Computed values

crystal; space group; case; theory; remark; result
CsKPbF6; P312; -; r²SCAN; -; "mean Bader basin volume (Cs) 38.2 Å³; mean Bader basin volume (K) 20.0 Å³; mean Bader basin volume (Pb) 13.2 Å³; mean Bader basin volume (F) 18.4 Å³"
CaHfV2O8; I-4m2; -; r²SCAN; signs depend on the cell's orientation; "electrons' part of the Pockels coefficient (r13) 0.52 pm/V; electrons' part of the Pockels coefficient (r51) 0.43 pm/V"
Sb3Se2; R-3m; -; r²SCAN, intrinsic part, bands filled at 300 K; -; "spin Hall conductivity in r2SCAN with the spin along its own flow 5 ħ/e S/cm; spin Hall conductivity in r2SCAN 92 ħ/e S/cm"
KSF5; Cc; -; r²SCAN; -; mean electron mass 6.20 electron masses
In3Rh/a-HfSiO4 interface; -; -; r²SCAN; "a learned potential made the glass; this method failed a lab check: effective work function on HfO₂"; effective work function 4.271 eV
Ba2ZnSe3; Pnma; -; r²SCAN+rVV10; -; "shear modulus 24 GPa; Young's modulus 61 GPa"
TiVSi2; P2/m; -; GGA-PBEsol; -; "transverse speed of sound in a polycrystal 3.342 km/s; elastic Debye temperature 471.3 K"
tricobalt boride; Pnma; (010) face, top layer half a plane of Co, then CoB; r²SCAN; -; work function 4.4 eV
Sc2IrPdIn4; Amm2; -; r²SCAN; -; resistivity times mean free path along worst axis 23.1 ×10⁻¹⁶ Ω m²
Be13C5N2; C2; hydrogen interstitial; the study of a defect in HSE06 (with r²SCAN's lattice and size correction); -; "defect's donor level by HSE06, below the conduction-band bottom 1.52 eV; defect's acceptor level by HSE06, above the valence-band top 0.73 eV; defect's deepest level by HSE06, from the nearer band edge 0.73 eV; formation energy of interstitial H⁺ at the valence-band top, from H2 gas, by HSE06 1.24 eV"
Tb3WB7; Cmcm; hole transport; r²SCAN with spin–orbit coupling; The undoped crystal's own electrons and holes change the coefficient by 10 μV/K or more up to 10²¹ per cm³ at 300 K, up to 10²¹ at 600 K and up to 10²¹ at 900 K, and the second set's often at heavier doping and lower temperature too. Those values, of which some even have their sign reversed, hang on the overlap, and on giving electrons and holes the same relaxation time. r2SCAN can close a real gap. In the DFT code and without spin-orbit coupling, HSE06 gives these bands no gap; "Seebeck coefficient at 600 K (doping 1e+18 per cm³) 0 μV/K; Seebeck coefficient at 600 K (doping 1e+19 per cm³) 0 μV/K; Seebeck coefficient at 600 K (doping 1e+20 per cm³) 6 μV/K; Seebeck coefficient at 600 K (doping 1e+21 per cm³) 46 μV/K"
Si2N2O (110) (Cmc21)/Ca3PN (110) (Pm-3m) interface; -; -; r²SCAN+rVV10; -; "work of separation 2.63 J/m²; shortest distance across 1.67 Å; interface dipole 2.46 eV"